Simulation summary

compound & space group & theory & result \\
\hline
Ba2CuCoN2 & P21/c & r2SCAN & cell volume (Z = 12) 1489 Å³ \\
Mn2AlO2F3 & P2_1, monoclinic & r2SCAN+U & volume of the unit cell 767.4 Å³; number of atoms in the cell 64 \\
VSn3O8 & Immm, orthorhombic & MACE-MPA-0 (machine-learned potential) & cell volume V (24 atoms) 287.8 Å³ \\
Ti3Ni2Si4 & C2/m, monoclinic & MACE-MPA-0 (machine-learned potential) & conventional cell volume (Z = 2) 245.4 Å³; volume per atom 13.63 Å³ \\
SnGe2SiO8 & P2/m & r2SCAN & cell volume 114.9 Å³; number of atoms in the cell 12; volume per atom 9.576 Å³ \\
LaLu5IrSe2 & Amm2, orthorhombic & r2SCAN & unit-cell volume (18 atoms) 433.8 Å³ \\
Zn2SiO4 & R-3 & r2SCAN & volume of the unit cell (hexagonal axes, Z = 18) 1564 Å³ \\
Na2HfCl6 & R-3, rhombohedral & r2SCAN+rVV10 & cell volume (hexagonal axes, 27 atoms) 683.6 Å³ \\
IrPt2CuAl2 & P-4m2 & MACE-MPA-0 (machine-learned potential) & unit cell volume 104.0 Å³; number of atoms in the cell 6; volume per atom 17.34 Å³ \\
Ca4CoHf5Ti5SbO28 & P1 & r2SCAN+rVV10 & volume of the unit cell (44 atoms) 504.2 Å³; volume per atom 11.46 Å³ \\
AuO2 & P4_2/mnm, tetragonal & LDA & volume of the conventional unit cell 70.45 Å³; number of atoms in the cell 6 \\
Sr8Cu16O15Se & Fmm2 & HSE06 & volume of the unit cell 2464 Å³; number of formula units Z 4 \\
Ta4Al3 & P6/mmm, hexagonal & HSE06 & unit-cell volume (Z = 1) 115.8 Å³ \\
ZrCuAl & Imma, orthorhombic & r2SCAN & unit cell volume 194.9 Å³; number of atoms in the cell 12 \\
La2Fe5B4 & Fmmm & r2SCAN & unit-cell volume (44 atoms) 565.4 Å³; volume per atom 12.85 Å³ \\
Cs2GeF6 & Fm-3m, cubic & PBEsol & volume of the conventional unit cell (36 atoms) 711.2 Å³ \\